First-principles data

r²SCAN+rVV10 gives Na2Zn3Te4 [Ibam] a unit cell volume of 1028 Å³ and a number of formula units Z of 4.
MACE-MPA-0 (machine-learned potential) gives Zr2Ta3Ir [R-3m] a conventional cell volume (hexagonal axes) of 346.3 Å³ and a number of formula units Z of 3.
PET-OMat-S (machine-learned potential) gives InGaAlP3 [P3m1] a volume of the conventional unit cell of 135.9 Å³ and a number of formula units Z of 1.
DFT-r2SCAN predicts that CrAg3S4 [P-43m] has a volume of the unit cell (8 atoms) of 217.7 Å³.